DFT results

Formula	Symmetry	Case	Theory	Result	measured
Ac2O2Te	I4/mmm, #139	-	DFT-r2SCAN	field gradient Vzz (Ac) 22.7 ×10²¹ V/m²; field gradient's asymmetry (Ac) 0.00; field gradient Vzz (O) 0.59 ×10²¹ V/m²; field gradient's asymmetry (O) 0.00; quadrupole coupling size (O) 0.367 MHz; highest NQR line (O) 0.110 MHz	-
Ti8C3N2	C2/m, #12	(111) surface	DFT-r2SCAN	work function 3.41 eV	-
2H-molybdenum disulfide	P63/mmc, #194	hydrogen–nitrogen defect pair (H_i–N_S)	DFT-r2SCAN	binding energy (positive if they attract) (N_S(-1) + H_i(+1) → N_S–H_i(0)) 2.75 eV	-
Au6Pd	P4/mmm, #123	-	DFT-HSE06	calculated band gap 0.00 eV	-
KTeF5	Pbcm	-	r2SCAN+rVV10	density 3.78 g/cm³; energy above competing phases -36 meV/atom; cohesive energy 3.73 eV/atom	density = 3.55 g/cm³ (pycnometry in perfluorotetralin)
lithium(111) on yttrium oxyfluoride (0001)	-	-	r2SCAN+rVV10	shortest distance across 1.86 Å; interface dipole 1.14 eV	-
RbCaAs	P4/nmm, #129	-	optPBE-vdW	formation energy -0.94 eV/atom	-
Zr2TiC3	Immm, #71	-	r2SCAN+D3(BJ)-ATM	density of states within about 0.2 eV of the Fermi level 0.134 states/eV per atom; Drude plasma energy (mean over directions) 3.314 eV; resistivity times mean free path, ρλ (mean over directions) 29.66 10⁻¹⁶ Ω m²	-
cesium nickel bromide (CsNiBr3)	P63/mmc, #194	(11-20) surface, terminated by Br over CsNiBr	r2SCAN+U+rVV10	calculated gap at face 2.31 eV	-
Hg2Ni2OF6	Fd-3m	-	r2SCAN+U	field gradient Vzz (O) 0.006 ×10²¹ V/m²; field gradient's asymmetry (O) 0.00	-
V3SiC	Cmcm, #63	(130) surface	DFT-r2SCAN	work function 4.61 eV	-
Ba3In2P4	C2/c	-	r2SCAN+rVV10	shear modulus 23.9 GPa; Young's modulus 61.1 GPa; Poisson ratio 0.28; density 4.72 g/cm³; hydrostatic bulk modulus 45.2 GPa; universal anisotropy index 0.69	-
ilmenite-type CuVO3	R-3, #148	-	DFT-r2SCAN	shear modulus 38 GPa; Young's modulus 106 GPa	-
BaSr2GaO4F	I4/mcm, #140	-	DFT-r2SCAN	mean phonon frequency (Ba) 100 cm-1; mean phonon frequency (Sr) 152 cm-1; mean phonon frequency (Ga) 255 cm-1; mean phonon frequency (O) 363 cm-1; mean phonon frequency (F) 244 cm-1	-
YCoF6	C2, #5	-	r2SCAN+U	bulk modulus 46 GPa	-
CrMnPt2	Pmmm, #47	-	r2SCAN + SOC	orbital moments (spins along c, Cr) 0.056 μB; orbital moments (spins along a, Cr) 0.054 μB	-